Simulation summary

| Compound | Symmetry | Functional | Mean free path above which phonons carry half of the heat at 300 K (Boltzmann transport, HSE06) [nm] | Relative weight of the four-phonon channel in the scattering of phonons that carry heat, from HSE06-based Boltzmann transport at 300 K [%] |
|---|---|---|---|---|
| monoclinic Hg$_{3}$SeS$_{2}$ | Cc | DFT-HSE06 | 8.1 | 46.1 |